First-principles data

Mn9Pt2B8 (space group Immm) by r2SCAN -> unit-cell volume (Z = 2) 365.9 Å³
PtCu2 (space group C2/m) by EAM (force field) -> unit-cell volume (Z = 4) 145.2 Å³
K6AsI3 (space group P2_1/c) by PBE -> unit-cell volume (Z = 2) 1012 Å³, volume per atom 50.60 Å³
YAuO2 (space group P63/mmc) by PBEsol -> unit-cell volume 129.3 Å³, number of formula units Z 2
TaNb3W2Mo2 (space group I4mm) by MACE-MPA-0 (machine-learned potential) -> unit-cell volume 271.9 Å³, number of atoms in the cell 16
MgCuO2 (space group P-6m2) by PET-OMat-S (machine-learned potential) -> unit-cell volume (4 atoms) 44.72 Å³
Fe3CoB2 (space group Fmm2) by CHGNet 0.3.0 (machine-learned potential) -> unit-cell volume 214.3 Å³, number of atoms in the cell 24
Ti2SeS2 (space group C2/c) by r2SCAN+rVV10 -> unit-cell volume (Z = 8) 733.2 Å³
Ba3BeN2S (space group P4/mmm) by r2SCAN -> unit-cell volume (7 atoms) 170.9 Å³
YSc7B16 (space group P6/mmm) by r2SCAN -> unit-cell volume 247.7 Å³, number of formula units Z 1
Cd3O2Cl2 (space group P21/c) by r2SCAN+rVV10 -> unit-cell volume 255.1 Å³, number of formula units Z 2, volume per atom 18.22 Å³
NiIrGe2 (space group C2/m) by r2SCAN -> unit-cell volume 235.2 Å³, number of atoms in the cell 16